1. SnFBr (C2/m): optB88-vdW unit cell volume 321.6 Å³, number of atoms in the cell 12, volume per atom 26.80 Å³
2. wurtzite beryllium selenide: GFN1-xTB (tight binding) conventional cell volume 68.15 Å³, number of formula units Z 2, volume per atom 17.04 Å³